Calculated properties

Calculations on amorphous Si61Ti30Nb9 oxide with r2SCAN+rVV10 (remark: a learned potential made the glass) yield a specific heat capacity in the harmonic approximation at 500 K of 0.853 J g⁻¹ K⁻¹ and a specific heat capacity in the harmonic approximation at 600 K of 0.901 J g⁻¹ K⁻¹.

With MVS, we obtain for RbKPdBr4 (Pmmm) (+1.12% shear strain between [001] and [100]) a calculated electronic band gap of 1.41 eV.

With PBEsol, we obtain for a (010)-cut slab of Y2Ni2Sn (about 11 Å thick) a mean density of states in a window of roughly ±0.2 eV centred on EF of 0.735 states/eV per atom.

With r2SCAN+rVV10 with HSE06 band edges, we obtain for the hydrogen interstitial (H(i)) in GaS (P-6m2) (in the growth that favours it most) a defect formation energy with EF halfway between the VBM and CBM of 2.01 eV.

With PBEsol, we obtain for AuAgIn3Sn (Pmm2) (at 4.5 GPa) (remark: without LO-TO splitting) a top zone-centre optical mode of 171 cm^-1.

With r²SCAN, we obtain for alpha-GaAsO4(01-12) (top layer O, then O, from the bulk band edges) a conduction band minimum below the vacuum level of 4.58 eV.

Calculations on iodine at the sulfur position (I(S)) in orthorhombic SiS2 (Ibam) (1 in 24) with DD-r2SCANH yield a calculated maximum gap around the Fermi energy of 2.545 eV, a calculated HOMO-LUMO gap of 1.832 eV, a net spin magnetization integrated over the cell of 1 Bohr magnetons and a largest atomic spin magnetic moment of 0.157 Bohr magnetons.

With r2SCAN with HSE06 band edges, we obtain for a-ZrO2 with a Sr3Co overlayer (remark: a learned potential made the glass; doubtful) a barrier height ΦBp of 4.37 eV.

Calculations on Sr3V2O8 (R-3m) with r²SCAN yield a theoretical density of 4.48 g cm⁻³.

Calculations on holes in P2S7 (P21/c) with HSE06 + SOC yield an absolute Seebeck coefficient S(T = 900 K) at doping level N = 1e+18 cm⁻³ of 720 uV/K, an absolute Seebeck coefficient S(T = 900 K) at doping level N = 1e+19 cm⁻³ of 522 uV/K, an absolute Seebeck coefficient S(T = 900 K) at doping level N = 1e+20 cm⁻³ of 324 uV/K and an absolute Seebeck coefficient S(T = 900 K) at doping level N = 1e+21 cm⁻³ of 136 uV/K.

With HSE06, we obtain for LiTlPu2S4 (Cmcm) a calculated electronic band gap of 1.95 eV.

With r²SCAN, we obtain for carbon at the oxygen position (C(O)) in melt-quenched amorphous Si4N2O5 (mean over sites, Fermi level at the valence band's top, against graphite and O2 molecules) (remark: the same calculation in HSE06 failed its lab check in oxides; a learned potential made the glass) a formation energy E^f[X^q] at q = +2 of 7.37 eV, a formation energy E^f[X^q] at q = +1 of 7.27 eV, a formation energy E^f[X^q] at q = 0 of 8.10 eV, a formation energy E^f[X^q] at q = -1 of 10.27 eV and a formation energy E^f[X^q] at q = -2 of 13.70 eV.

With r2SCAN + SOC, we obtain for hole carriers in weberite-type Ag2ZnAlF7 (remark: The holes are so heavy that they may hop rather than move in bands, which the calculation assumes) an absolute Seebeck coefficient S(T = 300 K) at doping level N = 1e+18 cm⁻³ of 809 uV/K, an absolute Seebeck coefficient S(T = 300 K) at doping level N = 1e+19 cm⁻³ of 610 uV/K, an absolute Seebeck coefficient S(T = 300 K) at doping level N = 1e+20 cm⁻³ of 412 uV/K and an absolute Seebeck coefficient S(T = 300 K) at doping level N = 1e+21 cm⁻³ of 214 uV/K.

With LAK, we obtain for bismuth at the tin position (Bi(Sn)) in antiperovskite Yb3SnO (1 in 8) (remark: doubtful) a mean density of states in a window of roughly ±0.4 eV centred on EF of 0.065 states/eV per atom.

With r²SCAN, we obtain for W2Ru3Ir3 (Pm) a W 5d PDOS at EF (states/eV/W atom) of 0.19, a Ru 4d PDOS at EF (states/eV/Ru atom) of 0.51 and an Ir 5d PDOS at EF (states/eV/Ir atom) of 0.32.

Calculations on amorphous Hf65Nb35 oxide with r2SCAN+rVV10 (remark: a learned potential made the glass) yield a clamped-ion relative permittivity of 4.74 and a static dielectric constant of 22.2.

Calculations on Ba2ZnTaO6 (Fm-3m) with r²SCAN yield a per-atom electron population of the occupied Ba(5p) states of 5.9, a Ba 5p-band center vs. EF (occupied states) of -10.16 eV, a per-atom electron population of the occupied Zn(3d) states of 9.9, a Zn 3d-band center vs. EF (occupied states) of -4.65 eV, a per-atom electron population of the occupied Ta(5d) states of 2.4 and a Ta 5d-band center vs. EF (occupied states) of -3.24 eV.

Calculations on TlCoGaF6 (C2) with r2SCAN+U yield an average spin moment ms per Co site including the moments it induces of 3 Bohr magnetons.

Calculations on C28H24CoN18 (P-1) with r2SCAN+rVV10 yield an atomic volume of 9.8 Å^3/atom.

Calculations on NaSrPd4Si4(001) (P4/mmm) with RPBE yield an adsorption energy of atomic hydrogen at the GGA-RPBE level of -0.18 eV, a *CO adsorption energy ΔE from RPBE of -0.50 eV and an E_ads(H) − E_ads(CO) (RPBE) of 0.32 eV.

Calculations on Sr2PdSb2 (C2/m) with r2SCAN+rVV10 yield an elastic stiffness constant C44 of 26.6 GPa, an elastic stiffness constant C55 of 29.1 GPa, an elastic stiffness constant C66 of 19.8 GPa, an elastic stiffness constant C15 of -12.1 GPa, an elastic stiffness constant C25 of -0.8 GPa and an elastic stiffness constant C35 of -17.3 GPa.

With r2SCAN+rVV10 and r2SCAN, we obtain for USb2O6 (C2/m) a Fröhlich coupling constant α for electrons of 9.03, a Fröhlich electron-phonon coupling parameter for holes of 2.07, a polaron binding energy for holes of 125 meV, a hole polaron effective mass of 1.5 m₀ and an average LO phonon energy of 58 meV.

Calculations on CaLuSi2 (Amm2) with r²SCAN yield an atomic volume of 21.5 Å^3/atom.

With HSE06, we obtain for Fe4Ni2GeSi (P-4m2) a calculated electronic band gap of 0.00 eV.

Calculations on Cd2Hg2ZnSe5 (Cm) with LC-ωPBE yield a calculated smallest direct gap of 5.359 eV.

With r²SCAN, we obtain for Ti6VGa (Amm2) a shear modulus μ of 33.8 GPa, an elastic modulus of 91.9 GPa, a Poisson's ratio of 0.36, a theoretical density of 5.04 g cm⁻³, a bulk modulus of elasticity of 110 GPa and an A^U of 2.3.

Calculations on Li2Cu2NpS4 (C2/m) with r²SCAN yield an effective mass mn* for electrons 19° away from [101] of 2.4 m₀, an effective electron mass in the b direction of 2.7 m₀ and an effective mass mn* for electrons 18° away from [10−1] of 4.9 m₀.

Calculations on LiCaRuF6 (P-31c) with HSE06 yield a largest absolute integrated magnetization in any Ru atomic sphere of 0.67 Bohr magnetons.

With r²SCAN, we obtain for Sc6Sn2O (Fm-3m) an elastic stiffness constant C11 of 123 GPa, an elastic stiffness constant C12 of 66.3 GPa and an elastic stiffness constant C44 of 63.9 GPa.

With MS2, we obtain for Pb3Hg2S3Te2 (I-4m2) (remark: doubtful) an electron band mass of 0.48 m₀.

With PBEsol, we obtain for the (010) surface of TiFeSi (Pnma) (9.7 Å film) a calculated electronic band gap of 0.00 eV.

With r2SCAN+rVV10, we obtain for C19H31ClN2O (P1) an atomic volume of 8.3 Å^3/atom.